Simulation summary

Q: What does r²SCAN give for ScMgPd<sub>4</sub>Ga<sub>2</sub> (space group R-3m)?
A: The nearest-neighbour Mg–Pd distance is 2.68 angstrom, the nearest-neighbour Pd–Ga distance is 2.68 angstrom and the nearest-neighbour Sc–Pd distance is 2.71 angstrom.

Task: estimate the r²SCAN result for Nd<sub>4</sub>GeO<sub>8</sub> (space group Pnma).
Answer: nearest-neighbour Ge–O distance 1.77 angstrom and nearest-neighbour Nd–O distance 2.26 angstrom

Q: What does r²SCAN+rVV10 give for LiDyTe2 (space group P-3m1)?
A: The nearest-neighbour Li–Te distance is 3.02 angstrom and the nearest-neighbour Dy–Te distance is 3.07 angstrom.

Task: estimate the r²SCAN+rVV10 result for C<sub>14</sub>H<sub>9</sub>ClN<sub>4</sub>O<sub>5</sub>S (space group P-1).
Answer: nearest-neighbour C–S distance 1.67 angstrom and nearest-neighbour C–Cl distance 1.72 angstrom

Task: estimate the r²SCAN+rVV10 result for Na<sub>2</sub>Sr<sub>3</sub>Cl<sub>8</sub> (space group C2/m).
Answer: nearest-neighbour Na–Cl distance 2.67 angstrom and nearest-neighbour Sr–Cl distance 2.84 angstrom

Task: estimate the r²SCAN+U result for Sr2Pb2EuCu3O8 (space group P4/mmm).
Answer: nearest-neighbour Cu–O distance 1.86 angstrom, nearest-neighbour Pb–O distance 2.15 angstrom, nearest-neighbour Eu–O distance 2.43 angstrom and nearest-neighbour Sr–O distance 2.57 angstrom

Q: What does r²SCAN give for ScCo<sub>2</sub>SiB (space group I4mm)?
A: The nearest-neighbour Co–B distance is 2.05 angstrom, the nearest-neighbour Si–B distance is 2.18 angstrom and the nearest-neighbour Sc–Co distance is 2.73 angstrom.

Q: What does r²SCAN give for Ba2Rh3PtSb4 (space group P-4m2)?
A: The nearest-neighbour Rh–Sb distance is 2.67 angstrom, the nearest-neighbour Pt–Sb distance is 2.70 angstrom and the nearest-neighbour Ba–Rh distance is 3.53 angstrom.

Task: estimate the r²SCAN result for Ti8WSn2 (space group Immm).
Answer: nearest-neighbour Ti–W distance 2.48 angstrom, closest Ti–Ti contact distance 2.77 angstrom and nearest-neighbour Ti–Sn distance 2.86 angstrom

Q: What does r²SCAN give for CuAg<sub>2</sub> (space group P4/nmm)?
A: The closest Cu–Cu contact distance is 2.46 angstrom, the nearest-neighbour Cu–Ag distance is 2.69 angstrom and the closest Ag–Ag contact distance is 2.86 angstrom.

Task: estimate the r²SCAN result for Au<sub>4</sub>SiBi (space group Cmcm).
Answer: nearest-neighbour Au–Si distance 2.44 angstrom and nearest-neighbour Au–Bi distance 2.98 angstrom

Task: estimate the r²SCAN+rVV10 result for Y<sub>4</sub>SnAsTe<sub>2</sub> (space group P2/m).
Answer: nearest-neighbour Y–As distance 2.92 angstrom, nearest-neighbour Y–Sn distance 2.98 angstrom and nearest-neighbour Y–Te distance 3.10 angstrom

Q: What does r²SCAN give for BaCaAu<sub>2</sub>In<sub>2</sub> (space group P-3m1)?
A: The nearest-neighbour Au–In distance is 2.81 angstrom, the nearest-neighbour Ca–Au distance is 3.21 angstrom and the nearest-neighbour Ba–In distance is 3.72 angstrom.

Task: estimate the r²SCAN+rVV10 result for C18H14Cl2OTi (space group P-1).
Answer: nearest-neighbour H–C distance 1.08 angstrom, nearest-neighbour C–O distance 1.35 angstrom, closest C–C contact distance 1.39 angstrom, nearest-neighbour Ti–O distance 1.81 angstrom and nearest-neighbour Ti–Cl distance 2.25 angstrom

Task: estimate the r²SCAN result for K<sub>2</sub>UO<sub>2</sub>F<sub>4</sub> (space group C2/m).
Answer: nearest-neighbour U–O distance 1.81 angstrom, nearest-neighbour U–F distance 2.20 angstrom and nearest-neighbour K–F distance 2.74 angstrom

Task: estimate the r²SCAN+rVV10 result for Hf(SeO<sub>4</sub>)<sub>2</sub> (space group P-3m1).
Answer: nearest-neighbour Se–O distance 1.59 angstrom and nearest-neighbour Hf–O distance 2.04 angstrom